First-principles data

Pd3Te2Se2 [Cm, No. 8] by PBEsol → formation energy -0.3 eV per atom